DFT results

We ran DFT (PBE) on ScBC3 [Pbam] and found that its formation energy is -0.27 eV per atom.

We ran r²SCAN+rVV10 on Br1 Fe1 Y1 [P-3m1] and found that its formation energy is -0.94 eV per atom.

We ran r²SCAN+rVV10 on BaPbCl4 [P21/m] and found that its formation energy is -2.24 eV per atom.

When Ni1 Y1 [Cmcm] is calculated with r2SCAN meta-GGA, the formation energy is -0.37 eV per atom.

We ran r²SCAN+rVV10 on KAlAs2 [P42/ncm] and found that its formation energy is -0.58 eV per atom.

We ran r²SCAN+D3 on alpha-BaCu2Se2 and found that its formation energy is -1.05 eV per atom.

When Ag1 Lu1 Se2 [P212121] is calculated with r²SCAN+rVV10, the formation energy is -1.35 eV per atom.

When PbHfF6 [R-3] is calculated with r2SCAN meta-GGA, the formation energy is -3.51 eV per atom.

We ran r2SCAN meta-GGA on H1 Mg1 Sn1 Y1 [P-6m2] and found that its formation energy is -0.48 eV per atom.

When BaMnSb2 [P4/nmm] is calculated with r2SCAN meta-GGA, the formation energy is -0.82 eV per atom.

We ran r2SCAN meta-GGA on Ba1 F1 O3 V1 [Pnma] and found that its formation energy is -3.13 eV per atom.

When Nb1 Ru2 Ti1 [P4/mmm] is calculated with DFT-LDA, the formation energy is -0.48 eV per atom.

We ran HSE06 hybrid DFT on Ca1 O4 Si1 Sr1 [P21/c] and found that its formation energy is -3.12 eV per atom.

We ran r²SCAN+rVV10 on Bi1 Rb1 Sn1 [P63mc] and found that its formation energy is -0.35 eV per atom.

When Nb1 O6 Sb1 Ti1 [C2] is calculated with r2SCAN meta-GGA, the formation energy is -2.63 eV per atom.

When Mo12 P7 Zr2 [P-6] is calculated with DFT (PBEsol), the formation energy is -0.50 eV per atom.